Q: What does r2SCAN with HSE06 band edges give for a Vac(P) center in orthorhombic magnesium silicon phosphide (MgSiP2) in Pna2_1, #33 (site 4a at 0.1 0.15 0.4) (remark: further charges may be stable)?
A: The ε(+3/+2) − Ev is 0.42 eV, the Ec − ε(+3/+2) is 2.12 eV, the ε(+2/+1) − Ev is 0.51 eV, the Ec − ε(+2/+1) is 2.04 eV, the ε(+1/0) − Ev is 1.18 eV and the donor ionization energy (+1/0) is 1.37 eV.

Q: What does HSE06 give for a S(O) center in triclinic Ca4P6O19 in P-1, #2 (site 2i at 0.18 0.97 0.44)?
A: The ε(+2/+1) − Ev is 1.14 eV, the Ec − ε(+2/+1) is 6.29 eV, the ε(+1/0) − Ev is 1.31 eV, the donor ionization energy (+1/0) is 6.13 eV, the ε(0/-2) − Ev is 4.74 eV and the Ec − ε(0/-2) is 2.70 eV.

Q: What does r2SCAN with HSE06 band edges give for an Ag(Hg) center in monoclinic Ag4HgGe2S7 in Cc, #9?
A: The acceptor ionization energy (0/-1) is 0.09 eV and the Ec − ε(0/-1) is 1.53 eV.

Task: estimate the DD-RSH-CAM result for a Vac(As) center in monoclinic Ti2Ir2BiAs in Pm, #6 (site 1b at 0.62 0.5 0.39) (remark: further charges may be stable).
Answer: ε(+1/0) − Ev 0.32 eV, donor ionization energy (+1/0) 0.70 eV, acceptor ionization energy (0/-1) 0.43 eV, Ec − ε(0/-1) 0.59 eV, ε(-1/-2) − Ev 0.81 eV and Ec − ε(-1/-2) 0.21 eV